Computed values

Within r²SCAN, sodium manganate(VII) (space group Imma, No. 74) is found to have a unit-cell volume (Z = 4) of 342.5 Å³.
Within r2SCAN+rVV10, BiSbO3 (space group Pnnm) is found to have a unit-cell volume (20 atoms) of 350.0 Å³.
Within r²SCAN, Na3InO3 (space group P21/c, No. 14) is found to have a unit-cell volume of 418.6 Å³ and a number of formula units Z of 4.
Within GGA-PBE, W6Co16Ge6Si (space group Fm-3m, No. 225) is found to have a unit-cell volume of 1414 Å³, a number of formula units Z of 4 and a volume per atom of 12.19 Å³.
Within r²SCAN, Li3Ca2Sc3 (space group Amm2) is found to have a unit-cell volume of 422.9 Å³ and a number of atoms in the cell of 16.
Sb4Se4BrCl3 (space group P3m1, No. 156) was studied in rVV10, where its unit-cell volume equals 349.8 Å³, its number of formula units Z equals 1 and its volume per atom equals 29.15 Å³.
Within LDA, rocksalt indium(II) selenide is found to have a unit-cell volume (8 atoms) of 191.3 Å³ and a volume per atom of 23.92 Å³.
Within r²SCAN, Ba2AlSbO6 (space group R-3m) is found to have a unit-cell volume (hexagonal axes, Z = 6) of 805.2 Å³.